Computed values

With DFT (r2SCAN), we obtain for V5MoAl2 [P-4m2] a saturation magnetization of 0.29 T and a degree of spin polarisation at the Fermi energy of -35 %.

Calculations on LiPd7 [No. 225] with DFT (r2SCAN) yield a saturation magnetization of 0.16 T and a degree of spin polarisation at the Fermi energy of -21 %.

With r²SCAN+rVV10, we obtain for Na2AcPuTe4 [No. 10] a saturation magnetization of 0.21 T.

Calculations on FeNi3Ge [No. 15] with DFT (r2SCAN) yield a saturation magnetization of 0.88 T and a degree of spin polarisation at the Fermi energy of -23 %.

With r²SCAN+rVV10, we obtain for Fr2LiYbI6 [Fm-3m] a saturation magnetization of 0.026 T and a degree of spin polarisation at the Fermi energy of -60 %.

Calculations on U2Mo3Ge4 [No. 14] with DFT (r2SCAN) yield a saturation magnetization of 0.32 T and a degree of spin polarisation at the Fermi energy of 20 %.

Calculations on Fe3Co5 [No. 123] with DFT (r2SCAN) yield a saturation magnetization of 2.33 T and a degree of spin polarisation at the Fermi energy of -65 %.

Calculations on Hf2MnCo [P4/mmm] with DFT (r2SCAN) yield a saturation magnetization of 0.050 T and a degree of spin polarisation at the Fermi energy of 52 %.

Calculations on Zr2MnAg [No. 123] with DFT (r2SCAN) yield a saturation magnetization of 0.31 T and a degree of spin polarisation at the Fermi energy of 23 %.

With DFT (r2SCAN), we obtain for HfTi4S8 [R-3m] a saturation magnetization of 0.042 T and a degree of spin polarisation at the Fermi energy of 29 %.

With r²SCAN+U, we obtain for PuO2Cl2 [Pnma] a saturation magnetization of 0.22 T.

Calculations on YFeBC [No. 129] with DFT (r2SCAN) yield a saturation magnetization of 0.50 T and a degree of spin polarisation at the Fermi energy of -39 %.

With DFT (r2SCAN), we obtain for Y6FeSn2 [P-62m] a saturation magnetization of 0.052 T and a degree of spin polarisation at the Fermi energy of 21 %.

Calculations on La2EuB10O19 [No. 5] with DFT (r2SCAN) yield a saturation magnetization of 0.24 T.

With DFT (r2SCAN), we obtain for Ce3Si6N11 [No. 100] a saturation magnetization of 0.14 T.

With DFT (r2SCAN), we obtain for LaCuON [No. 129] a saturation magnetization of 0.20 T and a degree of spin polarisation at the Fermi energy of -97 %.

Calculations on EuHBr [No. 129] with DFT (r2SCAN) yield a saturation magnetization of 1.31 T.

With DFT (r2SCAN), we obtain for Sc8CuIn3 [No. 186] a saturation magnetization of 0.068 T and a degree of spin polarisation at the Fermi energy of 54 %.

With DFT (r2SCAN), we obtain for NiPt2 [No. 6] a saturation magnetization of 0.44 T and a degree of spin polarisation at the Fermi energy of -47 %.

With DFT (r2SCAN), we obtain for Ti6Mn5Ir [No. 71] a saturation magnetization of 0.23 T and a degree of spin polarisation at the Fermi energy of -76 %.

With DFT (r2SCAN), we obtain for Ba2RhHfO6 [No. 225] a saturation magnetization of 0.086 T and a degree of spin polarisation at the Fermi energy of -100 %.

Calculations on Li2NiNpO6 [P1] with r²SCAN+U yield a saturation magnetization of 0.11 T.

With DFT (r2SCAN), we obtain for V2FePtN [P4/mmm] a saturation magnetization of 0.17 T and a degree of spin polarisation at the Fermi energy of -24 %.

With DFT (r2SCAN), we obtain for LaY3Ag4 [No. 123] a saturation magnetization of 0.006 T and a degree of spin polarisation at the Fermi energy of 3 %.